* monoclinic Cs3DyLa2S6 (space group C2/m): r2SCAN+rVV10 shifted to the HSE06 gap (remark: 4f levels left out) direct absorption onset at α = 1 μm⁻¹ 3.50 eV, theoretical absorption threshold measured from the band-gap energy 0.29 eV, direct absorption onset at α = 10 μm⁻¹ 3.70 eV, α at 589 nm (direct transitions only) 0.00 per μm, maximum theoretical PV efficiency for a 0.5-micrometer-thick absorber (direct absorption only) 1.2 %
* triclinic C14H18Cl2N6O6Pd (space group P-1): r2SCAN+rVV10 shifted to the HSE06 gap direct absorption onset at α = 1 μm⁻¹ 3.38 eV, theoretical absorption threshold measured from the band-gap energy 0.05 eV, direct absorption onset at α = 10 μm⁻¹ 4.21 eV, α at 589 nm (direct transitions only) 0.00 per μm, maximum theoretical PV efficiency for a 0.5-micrometer-thick absorber (direct absorption only) 1.7 %
* monoclinic Br4F2Rb2U (space group C2/m): r2SCAN+U shifted to the HSE06 gap direct absorption onset at α = 1 μm⁻¹ 4.79 eV, theoretical absorption threshold measured from the band-gap energy 1.37 eV, direct absorption onset at α = 10 μm⁻¹ 5.35 eV, α at 589 nm (direct transitions only) 0.00 per μm, maximum theoretical PV efficiency for a 0.5-micrometer-thick absorber (direct absorption only) 0.1 %
* Ca2Cu3O4Br2 (space group I4/mmm): r2SCAN shifted to the HSE06 gap direct absorption onset at α = 1 μm⁻¹ 3.78 eV, theoretical absorption threshold measured from the band-gap energy 0.99 eV, direct absorption onset at α = 10 μm⁻¹ 3.79 eV, α at 589 nm (direct transitions only) 0.00 per μm, maximum theoretical PV efficiency for a 0.5-micrometer-thick absorber (direct absorption only) 0.2 %
* C10H16O (space group P21): r2SCAN+rVV10 shifted to the HSE06 gap direct absorption onset at α = 1 μm⁻¹ 7.03 eV, theoretical absorption threshold measured from the band-gap energy 1.61 eV, direct absorption onset at α = 10 μm⁻¹ 7.29 eV, α at 589 nm (direct transitions only) 0.00 per μm, maximum theoretical PV efficiency for a 0.5-micrometer-thick absorber (direct absorption only) 0.0 %
* orthorhombic AsFO (space group Pna21): r2SCAN+rVV10 shifted to the HSE06 gap direct absorption onset at α = 1 μm⁻¹ 5.74 eV, theoretical absorption threshold measured from the band-gap energy 0.31 eV, direct absorption onset at α = 10 μm⁻¹ 5.89 eV, α at 589 nm (direct transitions only) 0.00 per μm, maximum theoretical PV efficiency for a 0.5-micrometer-thick absorber (direct absorption only) 0.0 %
* rhombohedral Ba2IO6Rb (space group R-3): r2SCAN shifted to the HSE06 gap direct absorption onset at α = 1 μm⁻¹ 5.30 eV, theoretical absorption threshold measured from the band-gap energy 0.65 eV, direct absorption onset at α = 10 μm⁻¹ 6.16 eV, α at 589 nm (direct transitions only) 0.00 per μm, maximum theoretical PV efficiency for a 0.5-micrometer-thick absorber (direct absorption only) 0.0 %
* rhombohedral F3LiV (space group R3c): r2SCAN+U shifted to the HSE06 gap direct absorption onset at α = 1 μm⁻¹ 4.62 eV, theoretical absorption threshold measured from the band-gap energy 0.85 eV, direct absorption onset at α = 10 μm⁻¹ 5.12 eV, α at 589 nm (direct transitions only) 0.00 per μm, maximum theoretical PV efficiency for a 0.5-micrometer-thick absorber (direct absorption only) 0.0 %
* monoclinic FrInO8S2 (space group C2/m): r2SCAN shifted to the HSE06 gap direct absorption onset at α = 1 μm⁻¹ 6.63 eV, theoretical absorption threshold measured from the band-gap energy 0.68 eV, direct absorption onset at α = 10 μm⁻¹ 6.98 eV, α at 589 nm (direct transitions only) 0.00 per μm, maximum theoretical PV efficiency for a 0.5-micrometer-thick absorber (direct absorption only) 0.0 %
* rhombohedral Ba4Hf5O15Sr (space group R-3m): r2SCAN shifted to the HSE06 gap direct absorption onset at α = 1 μm⁻¹ 5.40 eV, theoretical absorption threshold measured from the band-gap energy 0.19 eV, direct absorption onset at α = 10 μm⁻¹ 6.07 eV, α at 589 nm (direct transitions only) 0.00 per μm, maximum theoretical PV efficiency for a 0.5-micrometer-thick absorber (direct absorption only) 0.0 %
* rhombohedral Br6GeHgNa2 (space group R3): r2SCAN+rVV10 shifted to the HSE06 gap direct absorption onset at α = 1 μm⁻¹ 3.07 eV, theoretical absorption threshold measured from the band-gap energy 0.09 eV, direct absorption onset at α = 10 μm⁻¹ 3.22 eV, α at 589 nm (direct transitions only) 0.00 per μm, maximum theoretical PV efficiency for a 0.5-micrometer-thick absorber (direct absorption only) 2.3 %
* orthorhombic Cl8Li5Sc (space group Cmmm): r2SCAN shifted to the HSE06 gap direct absorption onset at α = 1 μm⁻¹ 5.64 eV, theoretical absorption threshold measured from the band-gap energy 0.10 eV, direct absorption onset at α = 10 μm⁻¹ 5.73 eV, α at 589 nm (direct transitions only) 0.00 per μm, maximum theoretical PV efficiency for a 0.5-micrometer-thick absorber (direct absorption only) 0.0 %
* rhombohedral Cl6MnNaTl3 (space group R-3c): r2SCAN+U+rVV10 shifted to the HSE06 gap direct absorption onset at α = 1 μm⁻¹ 4.61 eV, theoretical absorption threshold measured from the band-gap energy 0.10 eV, direct absorption onset at α = 10 μm⁻¹ 5.02 eV, α at 589 nm (direct transitions only) 0.00 per μm, maximum theoretical PV efficiency for a 0.5-micrometer-thick absorber (direct absorption only) 0.0 %
* monoclinic CoNa4O3 (space group Cc): r2SCAN+U shifted to the HSE06 gap direct absorption onset at α = 1 μm⁻¹ 2.91 eV, theoretical absorption threshold measured from the band-gap energy 0.16 eV, direct absorption onset at α = 10 μm⁻¹ 4.30 eV, α at 589 nm (direct transitions only) 0.00 per μm, maximum theoretical PV efficiency for a 0.5-micrometer-thick absorber (direct absorption only) 5.3 %
* rhombohedral O12PbRb2U3 (space group R-3m): r2SCAN shifted to the HSE06 gap direct absorption onset at α = 1 μm⁻¹ 3.49 eV, theoretical absorption threshold measured from the band-gap energy 0.38 eV, direct absorption onset at α = 10 μm⁻¹ 3.58 eV, α at 589 nm (direct transitions only) 0.00 per μm, maximum theoretical PV efficiency for a 0.5-micrometer-thick absorber (direct absorption only) 1.4 %
* monoclinic K3Pr2Se6Sm (space group C2/m): r2SCAN+rVV10 shifted to the HSE06 gap (remark: 4f levels left out) direct absorption onset at α = 1 μm⁻¹ 3.22 eV, theoretical absorption threshold measured from the band-gap energy 0.59 eV, direct absorption onset at α = 10 μm⁻¹ 3.34 eV, α at 589 nm (direct transitions only) 0.00 per μm, maximum theoretical PV efficiency for a 0.5-micrometer-thick absorber (direct absorption only) 2.2 %
* monoclinic B2GdLi3O6 (space group P21/c): r2SCAN shifted to the HSE06 gap direct absorption onset at α = 1 μm⁻¹ 7.11 eV, theoretical absorption threshold measured from the band-gap energy 0.29 eV, direct absorption onset at α = 10 μm⁻¹ 8.65 eV, α at 589 nm (direct transitions only) 0.00 per μm, maximum theoretical PV efficiency for a 0.5-micrometer-thick absorber (direct absorption only) 0.0 %
* CmAtBr2 (space group C2/m): r2SCAN+rVV10 shifted to the HSE06 gap direct absorption onset at α = 1 μm⁻¹ 4.29 eV, theoretical absorption threshold measured from the band-gap energy 0.43 eV, direct absorption onset at α = 10 μm⁻¹ 4.43 eV, α at 589 nm (direct transitions only) 0.00 per μm, maximum theoretical PV efficiency for a 0.5-micrometer-thick absorber (direct absorption only) 0.0 %
* monoclinic NbO8Sb3 (space group Pc): r2SCAN shifted to the HSE06 gap direct absorption onset at α = 1 μm⁻¹ 3.59 eV, theoretical absorption threshold measured from the band-gap energy 0.45 eV, direct absorption onset at α = 10 μm⁻¹ 3.89 eV, α at 589 nm (direct transitions only) 0.00 per μm, maximum theoretical PV efficiency for a 0.5-micrometer-thick absorber (direct absorption only) 0.9 %
* monoclinic C9H24Al2N2 (space group P2/c): r2SCAN+rVV10 shifted to the HSE06 gap direct absorption onset at α = 1 μm⁻¹ 6.33 eV, theoretical absorption threshold measured from the band-gap energy 0.04 eV, direct absorption onset at α = 10 μm⁻¹ 6.96 eV, α at 589 nm (direct transitions only) 0.00 per μm, maximum theoretical PV efficiency for a 0.5-micrometer-thick absorber (direct absorption only) 0.0 %
* trigonal ClNNd2O (space group P3m1): r2SCAN shifted to the HSE06 gap (remark: 4f levels left out) direct absorption onset at α = 1 μm⁻¹ 3.71 eV, theoretical absorption threshold measured from the band-gap energy 0.23 eV, direct absorption onset at α = 10 μm⁻¹ 4.20 eV, α at 589 nm (direct transitions only) 0.00 per μm, maximum theoretical PV efficiency for a 0.5-micrometer-thick absorber (direct absorption only) 0.6 %
* monoclinic AuCd2O6Pu (space group C2/m): r2SCAN shifted to the HSE06 gap direct absorption onset at α = 1 μm⁻¹ 3.32 eV, theoretical absorption threshold measured from the band-gap energy 0.46 eV, direct absorption onset at α = 10 μm⁻¹ 4.72 eV, α at 589 nm (direct transitions only) 0.00 per μm, maximum theoretical PV efficiency for a 0.5-micrometer-thick absorber (direct absorption only) 2.0 %
* monoclinic Li2MnNiO8P2 (space group P21/m): r2SCAN+U shifted to the HSE06 gap direct absorption onset at α = 1 μm⁻¹ 4.35 eV, theoretical absorption threshold measured from the band-gap energy 0.04 eV, direct absorption onset at α = 10 μm⁻¹ 4.67 eV, α at 589 nm (direct transitions only) 0.00 per μm, maximum theoretical PV efficiency for a 0.5-micrometer-thick absorber (direct absorption only) 0.0 %
* PbBiO2Br (space group Cmcm): r2SCAN shifted to the HSE06 gap direct absorption onset at α = 1 μm⁻¹ 3.34 eV, theoretical absorption threshold measured from the band-gap energy 0.47 eV, direct absorption onset at α = 10 μm⁻¹ 4.26 eV, α at 589 nm (direct transitions only) 0.00 per μm, maximum theoretical PV efficiency for a 0.5-micrometer-thick absorber (direct absorption only) 1.8 %